Simulation summary

1. LaPS [Pnma, #62]: r2SCAN with HSE06 band edges n-type pinning energy below the conduction band minimum -1.04 eV